compound, symmetry, method, remark, E_f [eV/atom]
orthorhombic ordered Ge0.8Sn0.2S0.6Se0.4, Imm2, DFT (LDA), doubtful: it includes the strain energy of another functional's geometry, -0.30